Computed values

Within DFT-PBE, FePtSb [P-62m, no. 189] is found to have a unit cell volume of 153.6 Å³ and a number of formula units Z of 3.